formula	symmetry	case	method	remark	result
Au	-	biaxial ε∥ = +3%, (110) plane	GGA-PBEsol	doubtful	energy difference ΔE with respect to the unstrained lattice 17.43 meV atom⁻¹
CaO6PbTiZr	Pm	(010) biaxial strain, ε∥ = +3%, ε⊥ = 0	GGA-PBEsol	-	energy difference ΔE with respect to the unstrained lattice 14.97 meV atom⁻¹; average in-plane stress (σxx + σyy)/2 (tensile > 0) 5.524 GPa
sphalerite (SZn)	-	biaxial ε∥ = +2.4%, (001) plane	LDA	-	energy difference ΔE with respect to the unstrained lattice 6.518 meV atom⁻¹; average in-plane stress (σxx + σyy)/2 (tensile > 0) 2.280 GPa
vacancy-ordered double perovskite Br6K2Sn	Fm-3m	biaxial ε∥ = +1.6%, (001) plane	GGA-PBEsol	-	energy difference ΔE with respect to the unstrained lattice 0.734 meV atom⁻¹; average in-plane stress (σxx + σyy)/2 (tensile > 0) 0.252 GPa
GeMgN2	P3m1	(0001) biaxial strain, ε∥ = +1.6%, ε⊥ = 0	LDA	-	energy difference ΔE with respect to the unstrained lattice 6.325 meV atom⁻¹; average in-plane stress (σxx + σyy)/2 (tensile > 0) 5.093 GPa
AlInP2	P-4m2	uniaxial [100] strain of -1.2%	GFN1-xTB (tight binding)	-	energy difference ΔE with respect to the unstrained lattice 0.874 meV atom⁻¹; uniaxial stress σ (positive in tension) -1.002 GPa
wurtzite GaN	P63mc	-3% biaxial strain in the (0001) plane, other dimensions held	GGA-PBEsol	-	energy difference ΔE with respect to the unstrained lattice 34.91 meV atom⁻¹
hexagonal diamond Si	P63/mmc	biaxial ε∥ = +2%, (0001) plane	spline MEAM (force field)	-	energy difference ΔE with respect to the unstrained lattice 11.17 meV atom⁻¹; average in-plane stress (σxx + σyy)/2 (tensile > 0) 4.510 GPa
CdTe	-	biaxial ε∥ = +2%, (001) plane	GGA-PBEsol	-	energy difference ΔE with respect to the unstrained lattice 3.021 meV atom⁻¹; average in-plane stress (σxx + σyy)/2 (tensile > 0) 0.760 GPa
ScGaN2	P3m1	-1.5% biaxial strain in the (0001) plane	PET-OMat-S (machine-learned potential)	-	energy difference ΔE with respect to the unstrained lattice 4.498 meV atom⁻¹; average in-plane stress (σxx + σyy)/2 (tensile > 0) -3.747 GPa
AlO3Sc	C2/m	uniaxial [010] strain of -1%	rigid-ion Morse (force field)	-	energy difference ΔE with respect to the unstrained lattice 0.866 meV atom⁻¹; uniaxial stress σ (positive in tension) -2.707 GPa
Mg3O4Zn	Pm-3m	biaxial ε∥ = -2%, (001) plane	GGA-PBE	-	energy difference ΔE with respect to the unstrained lattice 7.675 meV atom⁻¹; average in-plane stress (σxx + σyy)/2 (tensile > 0) -6.385 GPa